Simulation summary

Compound  Symmetry  Functional  Result
Li2Sr2Nb3O10  I4/mmm  DFT (r2SCAN)  volume of the unit cell (34 atoms) 414.8 Å³; volume per atom 12.20 Å³
Li₃CaB₆C₆  No. 162  DFT (r2SCAN)  cell volume 151.7 Å³; number of atoms in the cell 16
Pd₁₂Ga₃Al  No. 123  DFT (r2SCAN)  unit cell volume 233.9 Å³; number of formula units Z 1
WZ indium(III) arsenide  -  DFT (r2SCAN)  volume of the conventional unit cell 114.0 Å³; number of formula units Z 2
PtIn₇GeO₈  No. 216  DFT (r2SCAN)  unit-cell volume 1066 Å³; number of atoms in the cell 68
Mg₂Zn₃Ga  No. 194  DFT (r2SCAN)  cell volume V 197.5 Å³; number of atoms in the cell 12
In₄Al₃Sb₇  No. 160  SOGGA11  unit cell volume (hexagonal axes, 42 atoms) 1384 Å³
CoRhNi₂Cu₃  No. 11  DFT-PBEsol  unit cell volume 158.8 Å³; number of atoms in the cell 14